Computed values

Q: What does r2SCAN give for a (10$\bar{1}$0)-oriented surface of β-WSi$_2$ (top layer W, then 2 Si, from the bulk band edges)?
A: The surface electron affinity (EA) is 3.90 eV.

Task: estimate the r2SCAN result for monoclinic Sr$_3$IrC$_4$ [C2/m].
Answer: unscreened intraband plasma energy 2.36 eV, smallest principal value of unscreened ħω_p 1.60 eV, lowest bulk plasmon energy 1.12 eV, spectral width of the transmission window above the plasmon 0.00 eV and solar energy absorption of an opaque layer 68 %

Q: What does r2SCAN give for PtScTaO6 [P42nm]?
A: The maximum longitudinal piezoelectric coefficient e$_{33}$* is 0.50 C/m2, the maximum longitudinal piezoelectric strain constant is 2.0 pC/N, the largest piezoelectric shear constant d is 4.1 pC/N, the magnitude of the hydrostatic piezoelectric coefficient d$_h$ is 2.0 pC/N, the maximum longitudinal piezoelectric voltage coefficient g$_{33}$* is 12.1 mV m/N and the square of the maximum thickness-mode electromechanical coupling factor is 0.5 %.

Q: What does HSE06 give for cubic NbAgNi$_4$ [F$\bar{4}$3m]?
A: The cell volume per atom is 12.4 Å^3/atom.

Q: What does r2SCAN give for the 193Ir Mössbauer spectrum of Sc2Ir12P7 [P-6]?
A: The mean isomer shift δ with respect to metallic iridium is -0.77 mm/s.

Task: estimate the r2SCAN with HSE06's opening result for amorphous SiO2/largely crystalline HfO2 with an oxide layer of Ho (remark: a learned potential made the glass; 4f levels left out).
Answer: theoretical band gap of the slab 4.999 eV

Q: What does r2SCAN+U give for Sr16Co7PdMo8O48 [P1]?
A: The shear modulus G is 64 GPa and the Young's modulus of elasticity is 169 GPa.

Q: What does PET-OMat-S (machine-learned potential) give for tetragonal Co$_5$Cu$_4$ [I4/mmm]?
A: The cell volume per atom is 11.3 Å^3/atom.

Task: estimate the r2SCAN result for tetragonal Rh$_5$Pt$_3$ [P4/mmm].
Answer: compression modulus 269 GPa

Task: estimate the r2SCAN result for V6CrAl2 [P-3m1].
Answer: average net Bader charge per V atom 0.15 e, average net Bader charge per Cr atom -0.55 e and average net Bader charge per Al atom -0.19 e

Task: estimate the r2SCAN result for CaAg2ZnF8 [P-1].
Answer: ⟨V$_{Bader}$⟩(Ag) 15.6 Å^3, ⟨V$_{Bader}$⟩(Ca) 12.2 Å^3, ⟨V$_{Bader}$⟩(Zn) 8.7 Å^3 and ⟨V$_{Bader}$⟩(F) 14.9 Å^3

Q: What does r2SCAN shifted to the HSE06 gap + SOC give for tetragonal TlInF$_2$ [P4mm]?
A: The real part of the refractive index at 589 nm with the electric field perpendicular to c is 3.20 and the refractive index along the c axis at 589 nm is 2.52.

Q: What does r2SCAN give for Cu5In [C2/m]?
A: The optical dielectric constant (real part, 633 nm) is -12 and the imaginary part of the dielectric function at 633 nm is 2.7.

Task: estimate the r2SCAN result for monoclinic Y$_2$Co$_3$Al$_9$ [C2/c].
Answer: principal component of the electric field gradient at the yttrium site -1.59 ×10²¹ V/m² and Y quadrupolar asymmetry parameter η$_Q$ 0.61

Task: estimate the r2SCAN+rVV10 result for monoclinic Cs$_2$Pb$_2$TeSe$_2$ [C2/m].
Answer: E above hull 47 meV per atom, cohesive energy 3.13 eV per atom, D$_{calc}$ 5.95 g cm⁻³ and formation energy per atom including spin-orbit coupling -0.861 eV per atom

Q: What does PET-OMAD-S (machine-learned potential) give for Mg5ZnSe2Te4 [P3m1]?
A: The compression modulus is 39 GPa.

Q: What does HSE06 + SOC give for HfZrTiPd4As4 [Pm]?
A: The σ/τ (undoped, best-conducting axis, 300 K) is 28 ×10¹⁸ per Ω m s, the σ/τ (undoped, best-conducting axis, 600 K) is 30 ×10¹⁸ per Ω m s, the σ/τ (undoped, best-conducting axis, 900 K) is 33 ×10¹⁸ per Ω m s, the electrical conductivity divided by relaxation time (undoped, second-best conducting axis, 300 K) is 17 ×10¹⁸ per Ω m s, the electrical conductivity divided by relaxation time (undoped, second-best conducting axis, 600 K) is 19 ×10¹⁸ per Ω m s and the electrical conductivity divided by relaxation time (undoped, second-best conducting axis, 900 K) is 21 ×10¹⁸ per Ω m s.

Task: estimate the r2SCAN result for L12 VCo$_3$.
Answer: avg. on-site spring constant k of V 131 N/m and avg. on-site spring constant k of Co 155 N/m

Q: What does r2SCAN give for TaCrGa [Imma]?
A: The principal component of the electric field gradient at the tantalum site is -4.70 ×10²¹ V/m², the Ta quadrupolar asymmetry parameter η$_Q$ is 0.39, the Ta quadrupolar coupling constant C$_Q$ (absolute value) is 360 MHz, the max. NQR freq. (Ta) is 76.0 MHz, the principal component of the electric field gradient at the chromium site is 1.88 ×10²¹ V/m² and the Cr quadrupolar asymmetry parameter η$_Q$ is 0.29.

Q: What does r2SCAN give for Pd6AuH3 [P1]?
A: The E$_{form}$ is -0.10 eV per atom.

Q: What does r2SCAN give for tetragonal Ti$_8$Zn [I4/mmm]?
A: The interband ε$_2$ at 3 eV is 16 and the interband ε$_2$ at 5 eV is 5.5.

Task: estimate the r2SCAN + SOC result for KTlIn2Te4 [I422].
Answer: r2SCAN+SOC band gap 1.31 eV

Task: estimate the r2SCAN+U result for monoclinic Ca$_2$MnSbO$_6$ [C2/m].
Answer: shear modulus G 73 GPa and Young's modulus of elasticity 188 GPa

Q: What does r2SCAN+rVV10 give for trigonal Ca$_2$In$_2$S$_5$ [P$\bar{3}$m1] (at 600 K)?
A: The median speed of the phonons responsible for heat conduction along the hardest heat-flow direction is 1.3 km s⁻¹ and the median lifetime of heat-carrying phonons along the direction of lowest thermal conductivity is 30 ps.

Q: What does r2SCAN+U give for tetragonal SrFeSi$_4$O$_{10}$ [P4/ncc]?
A: The compression modulus is 97 GPa.

Task: estimate the r2SCAN result for a C$_{\mathrm{Ga}}$-Fe$_{\mathrm{Ga}}$ pair in alpha-GaN.
Answer: pair binding energy for (C$_{\mathrm{Ga}}$-Fe$_{\mathrm{Ga}}$)$^{+2}$ formed from C$_{\mathrm{Ga}}^{+2}$ + Fe$_{\mathrm{Ga}}^{0}$ (isolated defects minus complex) 0.51 eV, pair binding energy for (C$_{\mathrm{Ga}}$-Fe$_{\mathrm{Ga}}$)$^{+1}$ formed from C$_{\mathrm{Ga}}^{+1}$ + Fe$_{\mathrm{Ga}}^{0}$ (isolated defects minus complex) 0.11 eV and pair binding energy for (C$_{\mathrm{Ga}}$-Fe$_{\mathrm{Ga}}$)$^{0}$ formed from C$_{\mathrm{Ga}}^{+1}$ + Fe$_{\mathrm{Ga}}^{-1}$ (isolated defects minus complex) 0.90 eV

Task: estimate the r2SCAN result for monoclinic La$_3$Au$_3$Ga [C2/m].
Answer: plasma frequency ω$_p$ 2.56 eV, v$_F$,rms 2.73 ×10⁵ m/s, product of electrical resistivity ρ and carrier mean free path λ 22.6 ×10⁻¹⁶ Ω m², lowest free-carrier plasma energy 1.87 eV, ħω_p (max) 3.34 eV and product of bulk resistivity and mean free path (ρ$_{0λ}$) along the optimal axis 14.0 ×10⁻¹⁶ Ω m²

Task: estimate the r2SCAN result for a C$_{\mathrm{O}}$-F$_{\mathrm{i}}$ pair in monoclinic HfO$_2$ (remark: the host may rearrange around C_O–F_i(-1); C_O–F_i can rearrange into a lower defect).
Answer: charge-state transition level (0/-1) referenced to the VBM 2.80 eV and charge-state transition level (-1/-3) referenced to the VBM 2.88 eV

Task: estimate the r2SCAN+rVV10 with HSE06 band edges result for Si on Te's site in Cu2SiTe3 [Cc] (site 4a at 0.38 0.08 0.13, in the growth that favours it most) (remark: further charges may be stable).
Answer: defect formation energy at mid-gap 0.89 eV

Q: What does r2SCAN give for cubic NiIrZnGa [F$\bar{4}$3m]?
A: The theoretical energy gap is 0.00 eV.

Task: estimate the r2SCAN+rVV10 result for silicon aluminum hafnium oxide glass (Al/(Si+Al+Hf) = 0.33, Hf/(Si+Al+Hf) = 0.29) (remark: a learned potential made the glass).
Answer: harmonic c$_V$ at 100 K 0.166 J/(g K), harmonic c$_V$ at 150 K 0.262 J/(g K), harmonic c$_V$ at 200 K 0.342 J/(g K), harmonic c$_V$ at 250 K 0.408 J/(g K), harmonic c$_V$ at 300 K 0.460 J/(g K) and harmonic c$_V$ at 400 K 0.534 J/(g K)

Q: What does WC give for cubic Hf$_3$Sn [Pm$\bar{3}$n] (on the lattice of Nb3Sn)?
A: The mean density of states in a window of roughly ±0.2 eV centred on E$_F$ is 1.080 states/eV per atom.